rhombohedral Ga$_4$B$_3$N$_7$ (space group R3m) / PET-OMAD-S (machine-learned potential) / bulk modulus K: 232 GPa
hcp Tm (space group P6$_3$/mmc) / rVV10 / bulk modulus K: 48 GPa; vs measured: bulk modulus 44.5 GPa (hexagonal)